cubic NbMo (No. 221) (under uniaxial strain of -3% in the [110] direction) was studied in AM05, where its DOS within ~0.2 eV of E_F equals 0.568 states/eV per atom, its mean Fermi speed equals 8.499 10⁵ m/s, its E_strained − E_unstrained equals 11.01 meV atom⁻¹ and its σ (uniaxial, tension positive) equals -6.780 GPa. WCo5 (Cmmm) (+2.4% biaxial strain in the (001) plane) was studied in DFT (PBEsol), where its volume per atom equals 11.1 Å³/atom. orthorhombic Ce2RhN3 (No. 71) was studied in r2SCAN meta-GGA, where its abs. cross section per particle volume (small sphere in water, 400–700 nm) equals 17 μm²/μm³ and its abs. cross section per particle volume (small sphere in water, 700–1350 nm) equals 5.8 μm²/μm³. rhombohedral La2CoPdO6 (No. 148) was studied in r²SCAN+U, where its net magnetization equals 0.00 μ_B/atom. Ca2Ir3PtSn4 (P-4m2) was studied in r2SCAN meta-GGA, where its abs. cross section per particle volume (small sphere in water, 400–700 nm) equals 25 μm²/μm³ and its abs. cross section per particle volume (small sphere in water, 700–1350 nm) equals 4.9 μm²/μm³. monoclinic Fe3Co7 (No. 12) was studied in r2SCAN meta-GGA, where its Fermi-level DOS projected onto Fe 3d orbitals (per eV per Fe atom) equals 0.48 and its Fermi-level DOS projected onto Co 3d orbitals (per eV per Co atom) equals 0.66. Within r2SCAN meta-GGA, orthorhombic Ce2OsN3 (No. 71) is found to have a volume per atom of 14.1 Å³/atom. Within r²SCAN+rVV10 with HSE06 band edges, hydrogen at an interstitial site in monoclinic CuMgInTe3 (No. 8) is found to have an E(+1/−1) - E_VBM of 0.64 eV and an E_CBM - E(+1/−1) of 0.78 eV. cubic Ni4AgIn (No. 216) was studied in HSE06 hybrid DFT (remark: not the ground state; doubtful), where its DOS within ~0.4 eV of E_F equals 0.631 states/eV per atom. Within r²SCAN+rVV10, orthorhombic Ba2Bi (No. 62) is found to have a barium 5p occupation number per atom of 6.0, a centre of gravity of the occupied Ba 5p states with respect to the Fermi energy of -14.62 eV, a bismuth 6s occupation number per atom of 1.8, a centre of gravity of the occupied Bi 6s states with respect to the Fermi energy of -10.50 eV, a bismuth 6p occupation number per atom of 4.9 and a centre of gravity of the occupied Bi 6p states with respect to the Fermi energy of -2.06 eV. Within HSE06 hybrid DFT, orthorhombic Cs2Ag2TiS4 (No. 21) (remark: without LO-TO splitting) is found to have a top zone-centre optical mode of 418 1/cm. Within r²SCAN+rVV10, rhombohedral Sr2AgSi (No. 160) is found to have an abs. cross section per particle volume (small sphere in water, 400–700 nm) of 29 μm²/μm³ and an abs. cross section per particle volume (small sphere in water, 700–1350 nm) of 11 μm²/μm³.